Computed values

compound, space group, case, theory, result, observed
La21Fe8Sn7C12, Fm-3m, -, DFT (r2SCAN), bulk modulus 63 GPa, -
Al2GaSc, "P4/mmm, No. 123", -, DFT (r2SCAN), rigidity modulus 73.2 GPa; modulus of elasticity in tension 173 GPa; negative ratio of transverse to axial strain 0.19; ρ_calc 4.16 g/cm^3; bulk modulus B 91.8 GPa; universal elastic anisotropy index 0.01, -
F3Rh, "R-3c, No. 167", -, DFT (r2SCAN), ρ_calc 5.67 g/cm^3; atomisation energy per atom 3.83 eV/atom, -
Ru5Ge2Si3, P4/mmm, -, DFT (r2SCAN), density of states within about 0.2 eV of the Fermi energy 0.143 states/eV per atom, -
Sr2TeF2, I4/mmm, at 600 K, DFT (r2SCAN), κ_ph 1.9 W/mK; isotopically pure κ_ph 1.9 W/mK; lattice thermal conductivity including grain-boundary scattering (100 nm grains) 1.6 W/mK; lattice heat diffusivity 1.1 mm²/s; isochoric heat capacity per unit volume 1.79 MJ/(m³ K); heat-capacity-weighted mean anharmonic linewidth relative to frequency (%) 4.8, -
La5Si3, "I4/mcm, No. 140", -, DFT (r2SCAN), ρ_calc 5.71 g/cm^3; decomposition energy (negative if stable) -10 meV per atom; atomisation energy per atom 4.88 eV/atom; total density of states (TDOS) at E_F 0.66 per eV per atom, density 5.828 g/cm³ (X-ray)
C9H12N4S, "P-1, No. 2", -, r2SCAN+rVV10 shifted to the HSE06 gap, photon energy at which the direct absorption coefficient reaches 1 μm⁻¹ 3.22 eV; theoretical absorption onset relative to the band gap 0.03 eV; photon energy at which the direct absorption coefficient reaches 10 μm⁻¹ 3.41 eV; 589 nm absorption coefficient due to k-conserving transitions 0.00 per μm; maximum theoretical PV efficiency for a 0.5-micrometer-thick absorber (direct absorption only) 2.5 %, -
AlPPt5, "P4/mmm, No. 123", -, N12-SX, theoretical energy band gap 0.00 eV, -